With r2SCAN, we obtain for InZnPdIr (Pmmm, orthorhombic) an energy above hull (E_hull) of 66 meV per atom, a cohesion energy of 4.13 eV/atom, an electronic DOS g(EF) of 0.26 per eV per atom, a bare Sommerfeld coefficient of 2.44 mJ/(mol K²), a ρ_calc of 12.88 g/cm³ and a formation energy per atom including spin-orbit coupling of -0.343 eV/atom.
Calculations on CaMg2In3 (P63/mmc) with r2SCAN yield an energy above hull (E_hull) of 89 meV per atom, a cohesion energy of 2.39 eV/atom, an electronic DOS g(EF) of 0.37 per eV per atom, a bare Sommerfeld coefficient of 5.22 mJ/(mol K²) and a ρ_calc of 4.76 g/cm³.
Calculations on Ca2IrPtSn4 (Amm2) with r2SCAN yield an energy above hull (E_hull) of 1 meV per atom, a cohesion energy of 4.45 eV/atom, an electronic DOS g(EF) of 0.35 per eV per atom, a bare Sommerfeld coefficient of 6.48 mJ/(mol K²), a ρ_calc of 8.65 g/cm³ and a formation energy per atom including spin-orbit coupling of -0.688 eV/atom.
With r2SCAN, we obtain for Ga4Cu15Si (P4/mmm, tetragonal) an energy above hull (E_hull) of 16 meV per atom, a cohesion energy of 3.81 eV/atom, an electronic DOS g(EF) of 0.26 per eV per atom, a bare Sommerfeld coefficient of 12.2 mJ/(mol K²) and a ρ_calc of 8.70 g/cm³.
With r2SCAN, we obtain for IrRhMg6 (Pmm2, orthorhombic) an energy above hull (E_hull) of 39 meV per atom, a cohesion energy of 3.16 eV/atom, an electronic DOS g(EF) of 0.39 per eV per atom, a bare Sommerfeld coefficient of 7.36 mJ/(mol K²), a ρ_calc of 5.33 g/cm³ and a formation energy per atom including spin-orbit coupling of -0.300 eV/atom.
Calculations on Ni4Ta5As4 (I4/m, tetragonal) with r2SCAN yield an energy above hull (E_hull) of 50 meV per atom, a cohesion energy of 5.84 eV/atom, an electronic DOS g(EF) of 0.39 per eV per atom, a bare Sommerfeld coefficient of 12.1 mJ/(mol K²), a ρ_calc of 12.82 g/cm³ and a formation energy per atom including spin-orbit coupling of -0.461 eV/atom.
With r2SCAN, we obtain for Ru3Sc3Ge2B (P-62m, hexagonal) an energy above hull (E_hull) of 0.0 meV per atom, a cohesion energy of 5.82 eV/atom, an electronic DOS g(EF) of 0.29 per eV per atom, a bare Sommerfeld coefficient of 6.21 mJ/(mol K²) and a ρ_calc of 7.38 g/cm³.
Calculations on Au3Ba4 (C2/m, monoclinic) with r2SCAN yield an energy above hull (E_hull) of 23 meV per atom, a cohesion energy of 3.30 eV/atom, an electronic DOS g(EF) of 0.66 per eV per atom, a bare Sommerfeld coefficient of 10.85 mJ/(mol K²), a ρ_calc of 6.38 g/cm³ and a formation energy per atom including spin-orbit coupling of -0.660 eV/atom.
Calculations on Sc2Th (R-3m, rhombohedral) with r2SCAN yield an energy above hull (E_hull) of 31 meV per atom, a cohesion energy of 4.63 eV/atom, an electronic DOS g(EF) of 1.34 per eV per atom, a bare Sommerfeld coefficient of 9.48 mJ/(mol K²), a ρ_calc of 6.58 g/cm³ and a formation energy per atom including spin-orbit coupling of 0.030 eV/atom.
With r2SCAN, we obtain for NbNiZn (Pmma) an energy above hull (E_hull) of 46 meV per atom, a cohesion energy of 4.39 eV/atom, an electronic DOS g(EF) of 0.44 per eV per atom, a bare Sommerfeld coefficient of 3.12 mJ/(mol K²) and a ρ_calc of 8.63 g/cm³.
Calculations on La2BiSb (R-3m) with r²SCAN+rVV10 yield an energy above hull (E_hull) of 0.0 meV per atom, a cohesion energy of 4.86 eV/atom, an electronic DOS g(EF) of 0.08 per eV per atom, a bare Sommerfeld coefficient of 0.72 mJ/(mol K²), a ρ_calc of 7.10 g/cm³ and a formation energy per atom including spin-orbit coupling of -1.412 eV/atom.
Calculations on Tl3Lu (Pm-3m, cubic) with r2SCAN yield an energy above hull (E_hull) of 11 meV per atom, a cohesion energy of 2.81 eV/atom, an electronic DOS g(EF) of 0.48 per eV per atom, a bare Sommerfeld coefficient of 4.56 mJ/(mol K²), a ρ_calc of 12.67 g/cm³ and a formation energy per atom including spin-orbit coupling of -0.204 eV/atom.